Computed values

At the PBEsol level, zirconium carbide (Immm) shows a unit cell volume of 50.97 Å³, a number of formula units Z of 2 and a volume per atom of 12.74 Å³.
According to GFN1-xTB (tight binding), NbMo2WSe8 (Pmm2) has a unit cell volume of 226.9 Å³ and a number of formula units Z of 1.